Computed values

At the r2SCAN level, Al3PAsSb (Cm) shows a theoretical band gap of 1.16 eV.
According to r2SCAN+rVV10, amorphous (Al2O3)0.397(La2O3)0.328(HfO2)0.276 (remark: a learned potential made the glass; this method failed its lab check; its conductivities tend to be low) has an Allen-Feldman thermal conductivity at 300 K of 0.761 W m⁻¹ K⁻¹ and a thermal diffusivity (300 K) of 0.340 mm²/s.